compound  space group  case  theory  remark  result
KCu₂NbSe₄  #40  substitutional tungsten on the niobium site (WNb)  r²SCAN+rVV10 with HSE06 band edges  -  transition level above valence band (+1/0) 1.36 eV; transition level below conduction band (+1/0) 0.85 eV
Li₄SnTe₄  #41  -  HSEsol  -  calculated band gap 1.89 eV
Na2LaTcN4  Pmn21  -  r2SCAN  -  hole mass (along a) 3.2 m_e; hole mass (along c) 3.9 m_e; hole mass (along b) 4.9 m_e
Hf₄NbC₂N₃(110)  #107  6.8 Å thick  PET-OMAD-S (machine-learned potential)  -  surface energy 1.58 J/m²
Li3Y(BO3)2  P21/c  -  r2SCAN  -  elastic constant (C11) 170 GPa; elastic constant (C12) 78.9 GPa; elastic constant (C13) 53.5 GPa; elastic constant (C22) 116 GPa; elastic constant (C23) 51.2 GPa; elastic constant (C33) 158 GPa
MgHf₃Pd₄  #123  -  r2SCAN  -  field gradient Vzz (Mg) 0.09 ×10²¹ V/m²; field gradient's asymmetry (Mg) 0.00; quadrupole coupling size (Mg) 0.444 MHz; highest NQR line (Mg) 0.133 MHz; field gradient Vzz (Pd) -0.19 ×10²¹ V/m²; field gradient's asymmetry (Pd) 0.68
Nb₅GaB₂  #140  -  r2SCAN  -  interband ε2 (3 eV) 18; interband ε2 (5 eV) 12
wurtzite-derived Mg₂PN₃  -  interstitial hydrogen (Hᵢ)  r²SCAN with HSE06 band edges  -  transition level above valence band (+1/-1) 2.86 eV; transition level below conduction band (+1/-1) 2.21 eV
Ga2BiSb  P-4m2  4 + 4 superlattice  PBEsol  -  volume 30.1 Å³ per atom
Mn₂Pd₅Sn  #55  -  r2SCAN  -  net moment 0.00 μB per atom
Ni₅SiBi  #123  -  r2SCAN  -  electrons per atom (filled shells, Bi 6p) 3.6; band centre from the Fermi level (filled shells, Bi 6p) -5.03 eV
NiIrF₆  #148  -  r²SCAN+U and HSE06  -  static permittivity 4.7
NaAu  #225  -  LC-ωPBE  without LO-TO splitting  top optical phonon 146 cm⁻¹
BaMg₂Bi₂(101)  #139  8.8 Å thick  r2SCAN  -  surface electron affinity 3.37 eV
Ac₂GeAt₂  #166  -  r²SCAN+rVV10  -  layer thickness between outermost nuclei 7.95 Å; layer strain when freed 0.0 %; layer spacing in the crystal 11.30 Å; shortest contact between layers 4.31 Å
Pr2(HPO3)3·H2O  P21/c  S on O's site, site 4e at 0.19 0.67 0.64  r²SCAN with HSE06 band edges  further charges may be stable  zero phonon line (electron capture at charge +2) 6.11 eV; relaxation energy (electron capture at charge +2) 2.99 eV; emission peak if radiative (electron capture at charge +2) 3.12 eV; emission width at 300 K (electron capture at charge +2) 1.11 eV